First-principles data

r2SCAN with HSE06 band edges predicts that a Mg atom occupying an Al lattice site in SrAl4O7 (C2/c, No. 15) (Wyckoff site 8f, x = 0.12, y = 0.44, z = 0.77, optimal growth conditions for forming this defect) has an energy of formation for net charge +1 with the electron chemical potential at the VBM of 3.07 eV, an energy of formation for net charge 0 with the electron chemical potential at the VBM of 2.19 eV and an energy of formation for net charge -1 with the electron chemical potential at the VBM of 3.46 eV.
r2SCAN with HSE06 band edges predicts that Cu vacancy in Cu8SiSe6 (Pmn21) (site 2a at 0 0.09 0, in the growth that favours it most) (remark: By its imaginary polar vibration the perfect crystal would distort at 0 K, and these numbers are for the undistorted form) has an energy of formation for net charge 0 with the electron chemical potential at the VBM of 0.48 eV and an energy of formation for net charge -1 with the electron chemical potential at the VBM of 0.51 eV.
r2SCAN+rVV10 with HSE06 band edges predicts that Mg on La's site in La3CuGeSe7 (P63) (in the growth that favours it most) (remark: further charges may be stable) has an energy of formation for net charge 0 with the electron chemical potential at the VBM of 1.44 eV and an energy of formation for net charge -1 with the electron chemical potential at the VBM of 1.82 eV.
r2SCAN with HSE06 band edges gives a Si atom occupying an Al lattice site in Al2Ge2O7 (C2/c, No. 15) (optimal growth conditions for forming the defect) an energy of formation for net charge +1 with the electron chemical potential at the VBM of -2.33 eV and an energy of formation for net charge -1 with the electron chemical potential at the VBM of 7.65 eV.
r2SCAN with HSE06 band edges predicts that Mg on La's site in LaAg3P2S8 (C2/c) (in the growth that favours it most) has an energy of formation for net charge +1 with the electron chemical potential at the VBM of 1.29 eV, an energy of formation for net charge 0 with the electron chemical potential at the VBM of 0.80 eV and an energy of formation for net charge -1 with the electron chemical potential at the VBM of 1.54 eV.
r2SCAN with HSE06 band edges predicts that interstitial Li in Li7TaO6 (R3) (in the growth that favours it most) (remark: further charges may be stable) has an energy of formation for net charge +1 with the electron chemical potential at the VBM of -4.29 eV and an energy of formation for net charge 0 with the electron chemical potential at the VBM of 0.39 eV.
r2SCAN+rVV10 with HSE06 band edges predicts that an Er atom occupying a Bi lattice site in AgBi2Se3Cl (P2_1/m, No. 11) (lattice site 2e (0.19, 0.25, 0.93), growth environment where the defect forms most readily) has an energy of formation for net charge 0 with the electron chemical potential at the VBM of 0.87 eV.
r2SCAN+rVV10 with HSE06 band edges gives Se on In's site in AgIn5Se8 (P-42m) (site 4m at 0 0.5 0.25, in the growth that favours it most) an energy of formation for net charge +1 with the electron chemical potential at the VBM of 1.00 eV, an energy of formation for net charge 0 with the electron chemical potential at the VBM of 1.35 eV and an energy of formation for net charge -1 with the electron chemical potential at the VBM of 2.09 eV.
r2SCAN with HSE06 band edges predicts that a C atom occupying an O lattice site in Ag4SiO4 (P4_2/n, No. 86) (at the chemical potentials of the host's decomposition phases) has an energy of formation for net charge +2 with the electron chemical potential at the VBM of 8.76 eV, an energy of formation for net charge -1 with the electron chemical potential at the VBM of 10.93 eV and an energy of formation for net charge -2 with the electron chemical potential at the VBM of 13.16 eV.
r2SCAN with HSE06 band edges predicts that a Li atom occupying a Mg lattice site in double perovskite Ba2MgWO6 (optimal growth conditions for forming the defect) has an energy of formation for net charge -1 with the electron chemical potential at the VBM of 1.62 eV.
r2SCAN with HSE06 band edges gives a S atom occupying an O lattice site in RbMoO3(IO3) (Pna2_1, No. 33) (4a position, fractional coordinates 0.22, 0.39, 0.68, equilibrated with the crystal's decomposition phases) (remark: further charges may be stable) an energy of formation for net charge +3 with the electron chemical potential at the VBM of 3.45 eV, an energy of formation for net charge +2 with the electron chemical potential at the VBM of 5.48 eV, an energy of formation for net charge +1 with the electron chemical potential at the VBM of 7.50 eV and an energy of formation for net charge 0 with the electron chemical potential at the VBM of 8.59 eV.
r2SCAN+rVV10 with HSE06 band edges gives Sb on the Al site in Sr3AlSb3 (Cmce, No. 64) (optimal growth conditions for forming the defect) an energy of formation for net charge +2 with the electron chemical potential at the VBM of 1.07 eV, an energy of formation for net charge +1 with the electron chemical potential at the VBM of 1.14 eV, an energy of formation for net charge 0 with the electron chemical potential at the VBM of 1.49 eV, an energy of formation for net charge -1 with the electron chemical potential at the VBM of 2.38 eV and an energy of formation for net charge -2 with the electron chemical potential at the VBM of 3.40 eV.
r2SCAN with HSE06 band edges predicts that the La self-interstitial in SrLa2O4 (Fd-3m, No. 227) (optimal growth conditions for forming the defect) (remark: further charges may be stable) has an energy of formation for net charge +3 with the electron chemical potential at the VBM of -9.75 eV.
r2SCAN with HSE06 band edges gives an Al atom occupying a Hf lattice site in ordered Hf0.75Zr0.25O2 (I-42m, No. 121) (2a site at x = 0, y = 0, z = 0, growth conditions giving the lowest defect formation energy) an energy of formation for net charge 0 with the electron chemical potential at the VBM of 2.45 eV and an energy of formation for net charge -1 with the electron chemical potential at the VBM of 3.44 eV.
r2SCAN+rVV10 with HSE06 band edges predicts that the Te self-interstitial in Ge3TeSe2 (P3m1, No. 156) (optimal growth conditions for forming the defect) has an energy of formation for net charge -1 with the electron chemical potential at the VBM of 3.60 eV.
r2SCAN with HSE06 band edges gives a H interstitial defect in InSiP3 (Pnma, No. 62) (optimal growth conditions for forming the defect) an energy of formation for net charge +1 with the electron chemical potential at the VBM of 1.22 eV and an energy of formation for net charge -1 with the electron chemical potential at the VBM of 1.85 eV.